DFT results

formula, space group, method, result
cubic Sr6SnO8, #225, DFT-r2SCAN, Sr phonon band center 144 cm⁻¹; Sn phonon band center 195 cm⁻¹; O phonon band center 345 cm⁻¹
arsenopyrite-type IrN2, -, DFT-r2SCAN, Ir phonon band center 218 cm⁻¹; N phonon band center 685 cm⁻¹